According to DFT (r2SCAN), the Rb2Ag(SCN)3 (110) surface (space group P2_1/c) (outermost layer Rb, subsurface N and N) has a surface energy of 0.18 J/m2. At the r2SCAN+U level, La5NiRe3O16 (space group P-1) shows an elastic constant (C44) of 72.7 GPa, an elastic constant (C55) of 71.6 GPa, an elastic constant (C66) of 70.7 GPa, an elastic constant (C14) of 6.8 GPa, an elastic constant (C15) of 3.8 GPa and an elastic constant (C16) of -14.9 GPa. At the DFT (r2SCAN) level, Gd2Re3B6 (space group C2/c) shows an electrons per atom (filled shells, Gd 5d) of 2.1, a band centre from the Fermi level (filled shells, Gd 5d) of -3.28 eV, an electrons per atom (filled shells, Gd 4f) of 7.1, a band centre from the Fermi level (filled shells, Gd 4f) of -4.71 eV, an electrons per atom (filled shells, Re 5d) of 5.8 and a band centre from the Fermi level (filled shells, Re 5d) of -3.41 eV. According to DFT (r2SCAN), Y3RhSn3Ge2 (space group P-62m) has an absorption of a small sphere in water (400 to 700 nm) of 13 μm²/μm³ and an absorption of a small sphere in water (700 to 1350 nm) of 5.7 μm²/μm³.